{"formula": "chalcopyrite silver gallium sulfide", "xc": "DFT (r2SCAN)", "spontaneous polarisation [μC/cm²]": 0.0}
{"formula": "S5 Sr2 Zn1 Zr1", "sg": "Cmc2_1", "xc": "DFT (r2SCAN)", "spontaneous polarisation [μC/cm²]": 27.7, "switching barrier upper bound [meV/atom]": 65.7, "polar well depth upper bound [meV/atom]": 65.7, "ideal switching field upper bound [MV/cm]": 32.1, "non-polar reference's energy above the crystal [meV/atom]": 65.7}